Simulation summary

## FeMo (#221)
PBEsol results
density: 9.639 g/cm³
mean distance to the nearest neighbour: 2.571 Å
lattice constant a: 2.968 Å
mean distance from the Fe site to its 8 nearest neighbours: 2.571 Å
experiment: FeMo (P42/mnm): density 9 g/cm³

## delta-cadmium iodate
r2SCAN + SOC results
r2SCAN gap with the coupling: 3.66 eV

## CdZn3S4 (#38), -1.6% (001) biaxial strain
r2SCAN results
volume: 20.7 Å³ per atom

## K2NiF4-type Ca2SiO4 (I4/mmm), holes
r2SCAN + SOC results
highest power factor over relaxation time (300 K): 17 ×10¹⁰ W/(m K² s)
highest power factor over relaxation time (600 K): 42 ×10¹⁰ W/(m K² s)
highest power factor over relaxation time (900 K): 60 ×10¹⁰ W/(m K² s)